Calculated properties

At the DFT-r2SCAN level, Co2GaSn3 in Fmm2 shows a cell volume V of 408.7 Å³ and a number of formula units Z of 4. According to DFT-r2SCAN, Ba2CaMg2As2F4 in I4/mmm has a cell volume V of 450.8 Å³, a number of formula units Z of 2 and a volume per atom of 20.49 Å³. At the DFT-PBEsol level, MoRh in P4/mmm shows a unit cell volume of 28.50 Å³, a number of formula units Z of 1 and a volume per atom of 14.25 Å³. According to DFT-r2SCAN, CsPbClF2 in P4mm has a unit cell volume of 138.8 Å³ and a number of atoms in the cell of 5. According to DFT-r2SCAN, BaTa2O6 in P-31m has a volume of the unit cell of 141.3 Å³ and a number of atoms in the cell of 9. At the PET-OMAD-S (machine-learned potential) level, Ga8As5Sb3 in R3m shows a unit cell volume (hexagonal axes) of 1192 Å³, a number of formula units Z of 3 and a volume per atom of 24.84 Å³. According to DFT-PBEsol, TaCo2Pd in Pmmn has a cell volume V (Z = 2) of 102.1 Å³. According to revTPSS, Ca2NH in Pnma has a unit cell volume (Z = 4) of 248.5 Å³. At the DFT (LDA) level, CoPt7 in Fm-3m shows a unit cell volume (Z = 4) of 457.9 Å³ and a volume per atom of 14.31 Å³. According to r2SCAN+rVV10, In3Mo2Te4Se3 in P-6 has a cell volume V (Z = 2) of 695.5 Å³ and a volume per atom of 28.98 Å³. At the DFT-PBEsol level, SrZnIn3 in I4mm shows a unit-cell volume of 252.2 Å³ and a number of formula units Z of 2. At the DFT-r2SCAN level, Zr3Ni in P4/mmm shows a cell volume of 78.29 Å³ and a number of atoms in the cell of 4. At the r2SCAN+D3(BJ)-ATM level, Ga4C3 in R-3m shows a cell volume (hexagonal axes, 21 atoms) of 256.7 Å³ and a volume per atom of 12.22 Å³. According to r2SCAN+D3(BJ), Pt5Ga in P-62m has a unit cell volume (Z = 1) of 89.61 Å³. According to rigid-ion Morse (force field), Zr3TiO8 in P-43m has a cell volume V of 133.0 Å³ and a number of formula units Z of 1. At the DFT-HSE06 level, Mg3HgTe4 in P-43m shows a unit cell volume of 273.1 Å³ and a number of atoms in the cell of 8. According to DFT-HSE06, Hg7Se2Te5 in R3m has a volume of the conventional unit cell (hexagonal axes) of 1413 Å³, a number of formula units Z of 3 and a volume per atom of 33.64 Å³. At the DFT-PBE level, MgV7H8 in Fm-3m shows a volume of the conventional unit cell of 505.6 Å³, a number of atoms in the cell of 64 and a volume per atom of 7.900 Å³. At the DFT-r2SCAN level, Cu3Si4P7 in Imm2 shows a unit cell volume (28 atoms) of 495.0 Å³. According to DFT-r2SCAN, Cd2SnSiP4 in I-4 has a unit cell volume (16 atoms) of 373.1 Å³. According to r2SCAN+D4, (HF)(NF3) in P2_1 has a volume of the conventional unit cell (Z = 2) of 149.8 Å³ and a volume per atom of 12.48 Å³. At the r2SCAN+rVV10 level, Pt2PbBi2Sb in Pm shows a cell volume (Z = 1) of 152.8 Å³ and a volume per atom of 25.47 Å³. At the rSCAN level, InScO3 in C2/m shows a cell volume of 253.0 Å³ and a number of atoms in the cell of 20. At the DFT-r2SCAN level, TiCu3 in Pmmn shows a cell volume V of 100.8 Å³ and a number of atoms in the cell of 8. At the DFT-HSE06 level, SnPtO4 in Cmmm shows a unit cell volume of 136.4 Å³ and a number of formula units Z of 2. According to PET-OMAD-S (machine-learned potential), KP6 in Pm-3m has a cell volume (7 atoms) of 197.3 Å³. At the PET-MAD-S 1.6 (machine-learned potential) level, Lu6ZnGeC2 in P4/mmm shows a unit-cell volume (Z = 1) of 202.1 Å³ and a volume per atom of 20.21 Å³. At the N12 level, MoCo in R-3m (remark: not the ground state) shows a unit cell volume (hexagonal axes, Z = 3) of 77.57 Å³. At the DFT-PBE level, caustic soda in Pnma shows a unit cell volume of 154.4 Å³ and a number of formula units Z of 4. According to DFT-r2SCAN, Ru9Be3O4 in P3m1 has a unit cell volume (16 atoms) of 171.4 Å³ and a volume per atom of 10.71 Å³. According to DFT-PBEsol, InAl2B2As5 in Cm has a unit-cell volume (Z = 2) of 391.3 Å³. At the DFT-PBEsol level, Co2PtAl in Pmmm shows a volume of the conventional unit cell of 48.98 Å³ and a number of formula units Z of 1.